DFT results

[r²SCAN+rVV10 shifted to the HSE06 gap] C8H17N3O5 (P21): direct optical absorption onset E_onset at 1 μm⁻¹ = 6.50 eV, calculated onset energy in excess of the band gap E_g = 0.09 eV, direct optical absorption onset E_onset at 10 μm⁻¹ = 6.77 eV, 589 nm absorption coefficient due to k-conserving transitions = 0.00 per μm, theoretical maximum power conversion efficiency of a 0.5 μm thick solar cell from direct absorption = 0.0 %
[r2SCAN] MnGa2Se4 (I-4): Pugh ratio (K/G) = 1.82, longitudinal sound velocity = 3.75 km/s, sound velocity v_T (shear mode) = 2.11 km/s, Debye velocity = 2.35 km/s, Debye temperature = 238 K, minimum lattice thermal conductivity = 0.52 W/m-K
[r2SCAN] PdMg₆ (Cmcm, orthorhombic): optical dielectric constant (real part, 633 nm) = -24, imaginary part of the dielectric constant at a wavelength of 633 nm = 15
[r2SCAN] PdCo₂Nb (P4/mmm, tetragonal): optical dielectric constant (real part, 633 nm) = 6.1, imaginary part of the dielectric constant at a wavelength of 633 nm = 54
[r2SCAN] Ga₄Hf₃ (Cmcm, orthorhombic): bare Drude plasma energy = 3.59 eV, minimum unscreened plasma energy over polarizations = 3.51 eV, lowest bulk plasmon energy = 16.00 eV, solar absorptivity of the opaque material = 48 %, luminous transmittance of a 10 nm thick film = 24 %, hyperbolic spectral bandwidth Δ(ħω) = 0.00 eV
[r2SCAN] Ru₃Sc₃Ge₂B (P6̄2m, hexagonal): principal EFG component V_zz at the B site = 0.00 ×10²¹ V/m²
[r2SCAN] Au3AsSe3 (R3c): formation energy = -0.09 eV atom⁻¹
[r²SCAN with HSE06 band edges] SiO2 (Cc), interstitial Li: unpaired-spin count for q = +1 = 0.00, unpaired-spin count for q = 0 = 1
[r2SCAN] Sn₄GaAg₃Ca₂ (P4̄m2, tetragonal): wavelength of the reflectance dip = 470 nm, R at the reflectance dip = 55 %
[r2SCAN] Nb10Ge6B (P-31m): volume per atom = 16.1 Å^3/atom
[MACE-MPA-0 (machine-learned potential)] ZnNi₄Sc (F4̄3m, cubic): aggregate compressional wave velocity V_P = 5.472 km/s, S-wave velocity of the polycrystalline material = 2.860 km/s, elastic Debye temperature θ_D = 405.7 K
[HSE06] Fe₂CaTlBr₈ (P1, triclinic): calculated smallest valence-to-conduction band separation at the same k-point = 2.35 eV, calculated band gap including spin-orbit coupling = 1.43 eV
[r2SCAN] α-Cr₂BaO₇(010) slab, top layer 2 O, then 4 O, 2 O and 2 Cr, from the bulk band edges: surface electron affinity = 5.94 eV
[r2SCAN] LiMo₂O₉As (Pmmn, orthorhombic): frequency of the highest polar LO mode = 1041 cm-1
[r²SCAN+U] CrV2O6 (C2): electron effective mass along a direction 15° from [100] = 2.2 mₑ, effective electron mass at 15° to the ab-plane normal = 4.4 mₑ, m_e* along b = 5.1 mₑ
[r²SCAN+rVV10] C2H4Cl2 (Pnma): formation energy = -0.31 eV atom⁻¹
[r2SCAN] NiCoSc₂ (P4/mmm, tetragonal): μ_0M = 0.12 T, spin polarization P at the Fermi energy = 33 %
[r2SCAN] Os₂Ca₂Ge₂C (C2/m, monoclinic): lightness (L*) = 69, colour parameter a* = 0.00, colour coordinate b* = -3, chroma in the CIE L*a*b* colour space = 3
[r2SCAN] Rh₃CaSi₂ (Imma, orthorhombic): principal EFG component V_zz at the Ca site = 2.27 ×10²¹ V/m², (V_xx − V_yy)/V_zz at the Ca site = 0.32, size of the Ca NMR quadrupolar coupling C_Q = 2.24 MHz, highest pure quadrupole resonance frequency of calcium = 0.474 MHz, principal EFG component V_zz at the Si site = -3.59 ×10²¹ V/m², (V_xx − V_yy)/V_zz at the Si site = 0.62
[r2SCAN] Ti7In3 (C2/m): elastic constant C11 = 187 GPa, elastic constant C12 = 88.3 GPa, elastic constant C13 = 37.4 GPa, elastic constant C22 = 132 GPa, elastic constant C23 = 85.1 GPa, elastic constant C33 = 183 GPa
[r2SCAN] Na2La(CO3)(PO4) (P21/m): mean net atomic charge of Na from Bader analysis = 0.91 e, mean net atomic charge of La from Bader analysis = 2.24 e, mean net atomic charge of C from Bader analysis = 2.35 e, mean net atomic charge of P from Bader analysis = 3.85 e, mean net atomic charge of O from Bader analysis = -1.46 e
[HSE06] C₆H₄CdN₂O₄S₃ (P2₁2₁2₁, orthorhombic): calculated band gap E_g = 3.95 eV
[r²SCAN with HSE06 band edges] α-CdP₂, O replacing P, on the 4a site, fractional coordinates 0.01, 0.73, 0.15: spectral width of the emission at T = 300 K (e⁻ capture, initial q = 0) = 0.34 eV
[r²SCAN+U] CoLaTeO₆ (P312, trigonal): static dielectric constant κ = 13.5
[r2SCAN] K2Zr3OF12 (R-3m): effective mass of holes in the a–b plane = 31 mₑ
[r²SCAN+rVV10] LaTeSO6 (C2/m): total magnetic moment per atom = 0.00 Bohr magnetons per atom
[r²SCAN+rVV10] KIn2NpI6 (R3): E_hull = 64 meV atom⁻¹, E_coh per atom = 3.04 eV atom⁻¹, theoretical density = 4.60 g cm⁻³, formation energy E_f calculated with spin–orbit coupling (SOC) = -1.017 eV atom⁻¹
[r2SCAN] SnZn₃Pd₄Sr₂ (P4̄m2, tetragonal): volume per atom = 20.5 Å^3/atom
[r²SCAN+rVV10] CuNiS4 (C2/c): number of 3d electrons per copper atom in filled states = 9.6, mean energy of the filled copper 3d states measured from the Fermi level = -3.20 eV, number of 3d electrons per nickel atom in filled states = 8.7, mean energy of the filled nickel 3d states measured from the Fermi level = -2.18 eV, number of 3p electrons per sulfur atom in filled states = 4.4, mean energy of the filled sulfur 3p states measured from the Fermi level = -4.61 eV
[r2SCAN] Pt₂PdBa₂ (C2/c, monoclinic): absorptive part ε_2 of the interband dielectric function averaged from 800 to 2500 nm = 22
[r2SCAN] GaIrNi (P3m1, trigonal) (remark: metallic, and in good metals electrons carry most of the heat): Pugh ratio (K/G) = 4.48, longitudinal sound velocity = 4.67 km/s, sound velocity v_T (shear mode) = 1.94 km/s, Debye velocity = 2.19 km/s, Debye temperature = 279 K, minimum lattice thermal conductivity = 0.87 W/m-K
[r2SCAN] In₄Se₃ (R3̄m, rhombohedral): volume per atom = 26.3 Å^3/atom